Simulation summary

## Mo2NiO6 in Pbcn
r2SCAN+U results
net moment: 0.00 μB/formula unit